compound  space group  functional  remark  volume of the conventional unit cell [Å³]  number of formula units Z  volume per atom [Å³]
CoNiGeSi  Pmm2  rev-vdW-DF2  doubtful: it relaxed to a cell whose proportions differ from the given one's by over 8%  49.28  1  12.32
orthorhombic HfCd5MgO8  Immm  DFT-PBEsol  -  395.1  2  13.17